Simulation summary

Crystal & Space group & Method & Remark & Result \\
\hline
tetragonal OSb2Sr4 & I4mm, tetragonal & SevenNet-l3i5 (machine-learned potential) & without LO-TO splitting & highest-frequency Γ mode without LO–TO splitting 294 cm-1 \\
Hf3VFe8 & R3m & DFT-PBEsol & doubtful & density of states within about 0.4 eV of the Fermi energy 1.092 states/eV per atom; spin polarisation near the Fermi level -16.10 %; maximum site-projected spin moment 1.729 Bohr magnetons \\